First-principles data

| crystal | space group | theory | result |
|---|---|---|---|
| CCu16S32Sn7Zn8 | Cm, no. 8 | r²SCANh | cell volume 2470 Å³; number of atoms in the cell 128; volume per atom 19.30 Å³ |
| HCoS2 | Cmcm | PET-OMat-S (machine-learned potential) | unit cell volume (16 atoms) 224.1 Å³ |
| AsB6P3Sb2 | P3m1, no. 156 | r2SCAN meta-GGA | cell volume (Z = 1) 169.4 Å³; volume per atom 14.12 Å³ |
| N5Ti2V2Zr | Immm, no. 71 | GFN1-xTB (tight binding) | volume of the unit cell (20 atoms) 177.1 Å³ |
| CsNaMg2As2 | P4mm | r2SCAN meta-GGA | unit-cell volume (6 atoms) 175.1 Å³ |
| CHf2N | R-3m, no. 166 | DFT (PBE) | unit cell volume (hexagonal axes, 12 atoms) 146.1 Å³ |
| Al8Rh4Zr3 | Fm-3m, no. 225 | r2SCAN meta-GGA | unit-cell volume 1894 Å³; number of formula units Z 8 |
| 19H-CSi | - | MACE-MPA-0 (machine-learned potential) | unit-cell volume (Z = 19) 401.8 Å³ |
| CaCl5Ti | C2/c, no. 15 | DFT (PBEsol) | conventional cell volume 718.3 Å³; number of formula units Z 4 |
| L12 NbZn3 | - | DFT (PBEsol) | cell volume V (Z = 1) 58.30 Å³ |
| Pr2Tc3O9 | P-3c1 | r2SCAN meta-GGA | unit cell volume (28 atoms) 358.4 Å³ |
| fluorite-type O2Si | - | SevenNet-0 (machine-learned potential) | volume of the unit cell (12 atoms) 96.01 Å³; volume per atom 8.001 Å³ |
| AsB2N | P-4m2, no. 115 | PET-OMat-S (machine-learned potential) | unit cell volume 38.96 Å³; number of formula units Z 1 |
| AlBi3Ga4P2 | R3m, no. 160 | r2SCAN meta-GGA | volume of the conventional unit cell (hexagonal axes, Z = 3) 809.3 Å³; volume per atom 26.98 Å³ |
| FeLuO8Re2 | P2/c, no. 13 | PBE+U | volume of the unit cell (24 atoms) 289.4 Å³; volume per atom 12.06 Å³ |
| Mo5Ta3 | Imm2, no. 44 | DFT (PBEsol) | cell volume 257.2 Å³; number of atoms in the cell 16; volume per atom 16.08 Å³ |
| Al2AsGaSb2 | P3m1, no. 156 | DFT (PBE) | cell volume (6 atoms) 167.0 Å³; volume per atom 27.83 Å³ |
| rock-salt BaTe | Fm-3m, no. 225 | DFT (PBEsol) | cell volume 336.2 Å³; number of atoms in the cell 8 |
| MgPb | Pmma, no. 51 | DFT (PBEsol) | cell volume V 101.0 Å³; number of atoms in the cell 4 |
| Mg2ZnO3 | P3m1 | PET-OMat-S (machine-learned potential) | volume of the unit cell (12 atoms) 147.3 Å³ |
| C5Si3TiW | P3m1, no. 156 | DFT (PBEsol) | unit cell volume 113.4 Å³; number of atoms in the cell 10 |
| Ba2HgO6W | I4/m, no. 87 | r2SCAN meta-GGA | unit cell volume (Z = 2) 301.2 Å³ |
| CaCdCu4 | F-43m, no. 216 | r2SCAN meta-GGA | volume of the conventional unit cell 369.4 Å³; number of atoms in the cell 24 |
| CuLiO6P2 | C2/c, no. 15 | r2SCAN meta-GGA | unit cell volume 478.8 Å³; number of formula units Z 4; volume per atom 11.97 Å³ |
| FeCoAl2 | Fm-3m | MACE-MPA-0 (machine-learned potential) | cell volume (16 atoms) 185.7 Å³; volume per atom 11.61 Å³ |
| Al3GaGd | Fmm2, no. 42 | r2SCAN meta-GGA | cell volume V (20 atoms) 389.2 Å³ |
| MgO | Fm-3m, no. 225 | DFT (PBE) | unit cell volume (Z = 4) 76.96 Å³ |
| Mg3Ru | P63/mmc, no. 194 | SOGGA | cell volume (Z = 2) 137.5 Å³; volume per atom 17.19 Å³ |
| B2F8Mg | I4/m, no. 87 | r2SCAN meta-GGA | conventional cell volume 1296 Å³; number of formula units Z 8 |
| Br6CaIn | Fm-3m, no. 225 | PET-MAD-S 1.6 (machine-learned potential) | cell volume V 1361 Å³; number of atoms in the cell 32 |
| BeMgS2 | I-42d, no. 122 | HSE06 hybrid DFT | unit cell volume (16 atoms) 289.0 Å³ |
| Ge2Pd3Pt2V3 | P3m1, no. 156 | PET-OMat-S (machine-learned potential) | unit cell volume (Z = 1) 172.8 Å³; volume per atom 17.28 Å³ |